Computed values

Within r2SCAN, Cr<sub>5</sub>ZnS<sub>8</sub> (#119) is found to have a Zn 3d orbital occupancy per atom of 10, a band center ε_3d − E<sub>VBM</sub> of occupied Zn states of -7.30 eV, a Cr 3d orbital occupancy per atom of 4.7, a band center ε_3d − E<sub>VBM</sub> of occupied Cr states of -2.61 eV, a S 3p orbital occupancy per atom of 4.8 and a band center ε_3p − E<sub>VBM</sub> of occupied S states of -3.67 eV.
Within r2SCAN+rVV10, C<sub>17</sub>H<sub>18</sub>N<sub>2</sub>S<sub>2</sub> (#2) is found to have a C 2p orbital occupancy per atom of 2.9, a band center ε_2p − E<sub>VBM</sub> of occupied C states of -4.82 eV, a H 1s orbital occupancy per atom of 0.7, a band center ε_1s − E<sub>VBM</sub> of occupied H states of -5.52 eV, a N 2p orbital occupancy per atom of 3.5 and a band center ε_2p − E<sub>VBM</sub> of occupied N states of -4.60 eV.
Within r2SCAN, AuIr<sub>2</sub>Y<sub>5</sub> (#140) is found to have an Y 4d orbital occupancy per atom of 2.0, a centroid of the occupied Y 4d PDOS (E<sub>F</sub> = 0) of -2.19 eV, an Ir 5d orbital occupancy per atom of 8.1, a centroid of the occupied Ir 5d PDOS (E<sub>F</sub> = 0) of -2.77 eV, an Au 5d orbital occupancy per atom of 9.6 and a centroid of the occupied Au 5d PDOS (E<sub>F</sub> = 0) of -4.83 eV.
Within r2SCAN+U, MnInCrO4 (Imma) is found to have a Cr 3d orbital occupancy per atom of 4.1, a band center ε_3d − E<sub>VBM</sub> of occupied Cr states of -2.03 eV, an O 2p orbital occupancy per atom of 5.0 and a band center ε_2p − E<sub>VBM</sub> of occupied O states of -3.23 eV.
GaAgLa<sub>2</sub>S<sub>5</sub> (#36) was studied in r2SCAN, where its Ag 4d orbital occupancy per atom equals 9.9, its band center ε_4d − E<sub>VBM</sub> of occupied Ag states equals -2.79 eV, its La 5d orbital occupancy per atom equals 1.7, its La 4f orbital occupancy per atom equals 0.2, its band center ε_4f − E<sub>VBM</sub> of occupied La states equals -1.56 eV and its Ga 4s orbital occupancy per atom equals 1.0.
Within r2SCAN, Y<sub>3</sub>P<sub>2</sub>S (#71) is found to have an Y 4d orbital occupancy per atom of 2.0, a P 3p orbital occupancy per atom of 4.0, a centroid of the occupied P 3p PDOS (E<sub>F</sub> = 0) of -3.21 eV, a S 3p orbital occupancy per atom of 4.7 and a centroid of the occupied S 3p PDOS (E<sub>F</sub> = 0) of -5.01 eV.
Within r2SCAN, AgTi<sub>2</sub>ZrN (#123) is found to have a Zr 4d orbital occupancy per atom of 3.0, a centroid of the occupied Zr 4d PDOS (E<sub>F</sub> = 0) of -2.21 eV, a Ti 3d orbital occupancy per atom of 2.8, a centroid of the occupied Ti 3d PDOS (E<sub>F</sub> = 0) of -1.70 eV, an Ag 4d orbital occupancy per atom of 9.7 and a centroid of the occupied Ag 4d PDOS (E<sub>F</sub> = 0) of -5.15 eV.
Rh<sub>5</sub>Ge<sub>7</sub> (#107) was studied in r2SCAN, where its Rh 4d orbital occupancy per atom equals 8.4, its centroid of the occupied Rh 4d PDOS (E<sub>F</sub> = 0) equals -3.01 eV, its Ge 4s orbital occupancy per atom equals 1.4, its centroid of the occupied Ge 4s PDOS (E<sub>F</sub> = 0) equals -8.77 eV, its Ge 4p orbital occupancy per atom equals 2.5 and its centroid of the occupied Ge 4p PDOS (E<sub>F</sub> = 0) equals -3.76 eV.
Within r2SCAN, AlMgCa<sub>2</sub> (#123) is found to have an Al 3p orbital occupancy per atom of 3.3 and a centroid of the occupied Al 3p PDOS (E<sub>F</sub> = 0) of -1.13 eV.
C<sub>36</sub>H<sub>29</sub>N<sub>3</sub>O<sub>8</sub> (#1) was studied in r2SCAN+rVV10, where its N 2p orbital occupancy per atom equals 3.4 and its band center ε_2p − E<sub>VBM</sub> of occupied N states equals -4.46 eV.
Within r2SCAN, Sr2Pt3Zn4Al (P-4m2) is found to have a Pt 5d orbital occupancy per atom of 9.4, a centroid of the occupied Pt 5d PDOS (E<sub>F</sub> = 0) of -3.09 eV, a Zn 3d orbital occupancy per atom of 10, a centroid of the occupied Zn 3d PDOS (E<sub>F</sub> = 0) of -7.33 eV, an Al 3p orbital occupancy per atom of 2.8 and a centroid of the occupied Al 3p PDOS (E<sub>F</sub> = 0) of -2.96 eV.
TcTl<sub>2</sub>F<sub>7</sub> (#15) was studied in r2SCAN, where its F 2p orbital occupancy per atom equals 5.5 and its band center ε_2p − E<sub>VBM</sub> of occupied F states equals -3.82 eV.
Au<sub>2</sub>RhZr (#119) was studied in r2SCAN, where its Zr 4d orbital occupancy per atom equals 3.0, its centroid of the occupied Zr 4d PDOS (E<sub>F</sub> = 0) equals -3.10 eV, its Rh 4d orbital occupancy per atom equals 8.5, its centroid of the occupied Rh 4d PDOS (E<sub>F</sub> = 0) equals -2.17 eV, its Au 5d orbital occupancy per atom equals 9.6 and its centroid of the occupied Au 5d PDOS (E<sub>F</sub> = 0) equals -5.26 eV.
Within r2SCAN+rVV10, Sb<sub>2</sub>CNH<sub>3</sub>F<sub>14</sub> (#11) is found to have a Sb 5s orbital occupancy per atom of 0.6, a band center ε_5s − E<sub>VBM</sub> of occupied Sb states of -6.79 eV, a Sb 5p orbital occupancy per atom of 0.8, a band center ε_5p − E<sub>VBM</sub> of occupied Sb states of -3.43 eV, a C 2p orbital occupancy per atom of 1.2 and a band center ε_2p − E<sub>VBM</sub> of occupied C states of -6.69 eV.
C18H15Cl3CoN2 (P-1) was studied in r2SCAN+rVV10, where its N 2p orbital occupancy per atom equals 3.3, its band center ε_2p − E<sub>VBM</sub> of occupied N states equals -6.38 eV, its H 1s orbital occupancy per atom equals 0.6, its band center ε_1s − E<sub>VBM</sub> of occupied H states equals -6.59 eV, its Co 3d orbital occupancy per atom equals 7.3 and its band center ε_3d − E<sub>VBM</sub> of occupied Co states equals -2.04 eV.
CrTmTeO<sub>6</sub> (#163) was studied in r2SCAN+U, where its Te 5p orbital occupancy per atom equals 1.2, its band center ε_5p − E<sub>VBM</sub> of occupied Te states equals -6.20 eV, its O 2p orbital occupancy per atom equals 5.0 and its band center ε_2p − E<sub>VBM</sub> of occupied O states equals -3.28 eV.
Within r2SCAN+U, Ru<sub>2</sub>Mn<sub>2</sub>Cu<sub>3</sub>CaO<sub>12</sub> (#12) is found to have a Cu 3d orbital occupancy per atom of 9.2, a centroid of the occupied Cu 3d PDOS (E<sub>F</sub> = 0) of -4.35 eV, a Mn 3d orbital occupancy per atom of 4.9, a centroid of the occupied Mn 3d PDOS (E<sub>F</sub> = 0) of -4.49 eV, a Ru 4d orbital occupancy per atom of 5.7 and a centroid of the occupied Ru 4d PDOS (E<sub>F</sub> = 0) of -4.54 eV.
Sc6PtAg5 (Immm) was studied in r2SCAN, where its Sc 3d orbital occupancy per atom equals 1.8, its centroid of the occupied Sc 3d PDOS (E<sub>F</sub> = 0) equals -1.96 eV, its Pt 5d orbital occupancy per atom equals 9.0, its centroid of the occupied Pt 5d PDOS (E<sub>F</sub> = 0) equals -3.80 eV, its Ag 4d orbital occupancy per atom equals 9.7 and its centroid of the occupied Ag 4d PDOS (E<sub>F</sub> = 0) equals -5.39 eV.
XeTe<sub>4</sub>O<sub>4</sub>F<sub>20</sub> (#2) was studied in r2SCAN+rVV10, where its O 2p orbital occupancy per atom equals 4.8, its band center ε_2p − E<sub>VBM</sub> of occupied O states equals -1.88 eV, its F 2p orbital occupancy per atom equals 5.5 and its band center ε_2p − E<sub>VBM</sub> of occupied F states equals -2.95 eV.
YSnF7 (P21) was studied in r2SCAN, where its Y 4d orbital occupancy per atom equals 0.9, its band center ε_4d − E<sub>VBM</sub> of occupied Y states equals -2.37 eV, its Sn 5s orbital occupancy per atom equals 0.5, its band center ε_5s − E<sub>VBM</sub> of occupied Sn states equals -5.79 eV, its Sn 5p orbital occupancy per atom equals 0.6 and its band center ε_5p − E<sub>VBM</sub> of occupied Sn states equals -3.42 eV.
PuAgAc<sub>2</sub>O<sub>8</sub> (#2) was studied in r2SCAN, where its Ag 4d orbital occupancy per atom equals 9.0, its band center ε_4d − E<sub>VBM</sub> of occupied Ag states equals -3.96 eV, its Ac 6d orbital occupancy per atom equals 1.0, its band center ε_6d − E<sub>VBM</sub> of occupied Ac states equals -2.38 eV, its Ac 5f orbital occupancy per atom equals 0.4 and its band center ε_5f − E<sub>VBM</sub> of occupied Ac states equals -1.80 eV.
C<sub>10</sub>H<sub>8</sub>N<sub>2</sub>O<sub>3</sub>S (#2) was studied in r2SCAN+rVV10, where its C 2p orbital occupancy per atom equals 2.8, its band center ε_2p − E<sub>VBM</sub> of occupied C states equals -4.98 eV, its H 1s orbital occupancy per atom equals 0.7, its band center ε_1s − E<sub>VBM</sub> of occupied H states equals -6.05 eV, its O 2p orbital occupancy per atom equals 4.9 and its band center ε_2p − E<sub>VBM</sub> of occupied O states equals -2.43 eV.
Within r2SCAN, Cd<sub>2</sub>PuLaSb<sub>2</sub>O<sub>2</sub> (#99) is found to have a Sb 5p orbital occupancy per atom of 4.2, a band center ε_5p − E<sub>VBM</sub> of occupied Sb states of -2.48 eV, an O 2p orbital occupancy per atom of 4.7 and a band center ε_2p − E<sub>VBM</sub> of occupied O states of -4.63 eV.
Ag<sub>3</sub>Y<sub>3</sub>SbS<sub>8</sub> (#166) was studied in r2SCAN, where its S 3p orbital occupancy per atom equals 4.8 and its centroid of the occupied S 3p PDOS (E<sub>F</sub> = 0) equals -3.00 eV.
Sn<sub>3</sub>CuBa<sub>3</sub> (#12) was studied in r2SCAN, where its Sn 5p orbital occupancy per atom equals 3.6 and its centroid of the occupied Sn 5p PDOS (E<sub>F</sub> = 0) equals -1.53 eV.
Within r2SCAN+rVV10, C<sub>36</sub>H<sub>26</sub>Cl<sub>2</sub>N<sub>2</sub>O<sub>8</sub> (#2) is found to have a N 2p orbital occupancy per atom of 3.5, a band center ε_2p − E<sub>VBM</sub> of occupied N states of -6.74 eV, a Cl 3p orbital occupancy per atom of 5.1 and a band center ε_3p − E<sub>VBM</sub> of occupied Cl states of -3.42 eV.
Fe<sub>13</sub>Si<sub>2</sub> (#2) was studied in r2SCAN, where its Fe 3d orbital occupancy per atom equals 6.8, its centroid of the occupied Fe 3d PDOS (E<sub>F</sub> = 0) equals -2.51 eV, its Si 3p orbital occupancy per atom equals 3.3 and its centroid of the occupied Si 3p PDOS (E<sub>F</sub> = 0) equals -4.61 eV.
Within r2SCAN+U, TiMnSr<sub>2</sub>O<sub>5</sub> (#46) is found to have a Mn 3d orbital occupancy per atom of 5.2, a band center ε_3d − E<sub>VBM</sub> of occupied Mn states of -2.59 eV, a Ti 3d orbital occupancy per atom of 1.9, a band center ε_3d − E<sub>VBM</sub> of occupied Ti states of -4.41 eV, an O 2p orbital occupancy per atom of 5.2 and a band center ε_2p − E<sub>VBM</sub> of occupied O states of -3.22 eV.
Within r2SCAN, Nb<sub>3</sub>HfMg<sub>2</sub>N<sub>6</sub> (#12) is found to have a Hf 5d orbital occupancy per atom of 2.3, a centroid of the occupied Hf 5d PDOS (E<sub>F</sub> = 0) of -4.76 eV, a Nb 4d orbital occupancy per atom of 3.4, a centroid of the occupied Nb 4d PDOS (E<sub>F</sub> = 0) of -3.97 eV, a N 2p orbital occupancy per atom of 4.3 and a centroid of the occupied N 2p PDOS (E<sub>F</sub> = 0) of -4.79 eV.
Within r2SCAN, CoGeOSe (#29) is found to have a Co 3d orbital occupancy per atom of 7.4, a band center ε_3d − E<sub>VBM</sub> of occupied Co states of -2.47 eV, a Ge 4s orbital occupancy per atom of 1.6, a band center ε_4s − E<sub>VBM</sub> of occupied Ge states of -5.79 eV, a Ge 4p orbital occupancy per atom of 1.4 and a band center ε_4p − E<sub>VBM</sub> of occupied Ge states of -3.49 eV.
Within r2SCAN, GaNb<sub>5</sub>B<sub>2</sub> (#140) is found to have a Nb 4d orbital occupancy per atom of 4.1, a centroid of the occupied Nb 4d PDOS (E<sub>F</sub> = 0) of -2.04 eV, a Ga 4s orbital occupancy per atom of 1.0, a centroid of the occupied Ga 4s PDOS (E<sub>F</sub> = 0) of -6.89 eV, a Ga 4p orbital occupancy per atom of 2.4 and a centroid of the occupied Ga 4p PDOS (E<sub>F</sub> = 0) of -2.25 eV.
Within r2SCAN, Zn<sub>2</sub>Cu<sub>2</sub>Ti<sub>2</sub>Zr (#12) is found to have a Zr 4d orbital occupancy per atom of 3.6, a centroid of the occupied Zr 4d PDOS (E<sub>F</sub> = 0) of -1.79 eV, a Ti 3d orbital occupancy per atom of 3.1, a centroid of the occupied Ti 3d PDOS (E<sub>F</sub> = 0) of -1.54 eV, a Cu 3d orbital occupancy per atom of 9.7 and a centroid of the occupied Cu 3d PDOS (E<sub>F</sub> = 0) of -3.57 eV.